Calculated properties

r2SCAN+DMFT at 600 K with J = 0.1 eV, paramagnetic gives cubic BaMoO3 (j: 0.1, double counting: following, bands: r2scan, kelvin: 600) a theoretical paramagnetic-phase band gap from dynamical mean-field theory of 0.0 eV, a DMFT quasiparticle mass enhancement m*/m_b of 1.33, a linear specific-heat coefficient γ (DMFT, per f.u.) of 7.0 mJ/(mol K²), a largest long-time local moment (z component, paramagnetic DMFT) of 0.24 μ_B and a highest DMFT-calculated instantaneous local moment along the quantization axis of 1.57 μ_B.
PBEsol+DMFT at 600 K with a fixed double counting, paramagnetic predicts that orthorhombic Ti2ZnN (Cmcm, #63) has a theoretical paramagnetic-phase band gap from dynamical mean-field theory of 0.0 eV, a DMFT quasiparticle mass enhancement m*/m_b of 1.19, a linear specific-heat coefficient γ (DMFT, per f.u.) of 6.1 mJ/(mol K²), a highest DMFT-calculated instantaneous local moment along the quantization axis of 1.64 μ_B and a largest long-time local moment (z component, paramagnetic DMFT) of 0.15 μ_B.